Calculated properties

Compound; Space group; Theory; CIELAB lightness L*; Color coordinate a*; b* value; Colour coordinate C* (CIELAB)
BiPtMg2; P4/mmm, no. 123; DFT (r2SCAN); 91; -3; 9; 9
BaZn4Sn3; P4/mmm; DFT (r2SCAN); 79; 2; -4; 5